Computed values

crystal	space group	functional	result
In3Pd12Hf	P4/mmm	r2SCAN	interband ε2 (0.5 eV) 63; interband ε2 (0.75 eV) 39; interband ε2 (1 eV) 24; interband ε2 (1.25 eV) 22; interband ε2 (1.5 eV) 28; interband ε2 (2 eV) 35
Hf4GaS8	F-43m	r2SCAN	interband ε2 (3 eV) 5.7; interband ε2 (5 eV) 3.7
GaPtIrSc	Pmmm	r2SCAN	interband ε2 (0.5 eV) 36; interband ε2 (0.75 eV) 19; interband ε2 (1 eV) 17; interband ε2 (1.25 eV) 20; interband ε2 (1.5 eV) 18; interband ε2 (2 eV) 14
Pr2WC2	P42/mnm	r2SCAN	interband ε2 (3 eV) 12; interband ε2 (5 eV) 9.8
WFe2Pt	I-4m2	r2SCAN	interband ε2 (3 eV) 30; interband ε2 (5 eV) 9.0
InNiSb	F-43m	r2SCAN	interband ε2 (0.5 eV) 1.7; interband ε2 (0.75 eV) 12; interband ε2 (1 eV) 20; interband ε2 (1.25 eV) 21; interband ε2 (1.5 eV) 20; interband ε2 (2 eV) 45
GaHf4C2	Cmcm	r2SCAN	interband ε2 (3 eV) 14; interband ε2 (5 eV) 8.1
Mg4LaCa3	P4/mmm	r2SCAN	interband ε2 (3 eV) 6.3; interband ε2 (5 eV) 2.7